Task: estimate the r2SCAN result for GeNb2O6 (space group R3, No. 146).
Answer: in-plane (ab) electron effective mass 3.4 m_0

Q: What does HSE06 give for Ga8Sn (space group I4/mmm, No. 139)?
A: The density of states within about 0.2 eV of the Fermi energy is 0.348 states/eV per atom.

Q: What does r2SCAN give for CaCoRu2B2 (space group Cmmm)?
A: The second-order elastic constant C44 is 81.6 GPa, the second-order elastic constant C55 is 127 GPa and the second-order elastic constant C66 is 57.7 GPa.

Q: What does r2SCAN+rVV10 give for Ba3Nb2O7 (space group Cmmm, No. 65)?
A: The interband ε2 at 0.5 eV is 0.95, the interband ε2 at 0.75 eV is 8.9, the interband ε2 at 1 eV is 17, the interband ε2 at 1.25 eV is 2.9, the interband ε2 at 1.5 eV is 1.7 and the interband ε2 at 2 eV is 0.69.

Q: What does r2SCAN give for MnGa2S4 (space group Pm)?
A: The formation energy from the elements is -0.9 eV/atom.

Q: What does r2SCAN give for Bi2WO6 (space group C2/m)?
A: The principal component of the electric field gradient at the tungsten site is -21.7 ×10²¹ V/m² and the W-site field-gradient asymmetry parameter is 0.61.

Q: What does r2SCAN shifted to the HSE06 gap give for CErN2O2Tm (space group P3m1, No. 156)?
A: The RI at 589 nm (polarization ⊥ c) is 1.85 and the refractive index nc at 589 nm is 2.22.

Q: What does r2SCAN give for AlF6LiMg (space group P321, No. 150)?
A: The no is 1.404 and the n (E ∥ c) is 1.397.